At the DFT (PBEsol) level, zinc silicon nitride (ZnSiN2) (space group P3m1, #156) shows a mean atomic volume of 10.4 Å³ per atom.
At the DFT (PBEsol) level, boron thiophosphate (BPS4) (space group I-4, #82) shows an elastic Debye temperature θD of 414.1 K.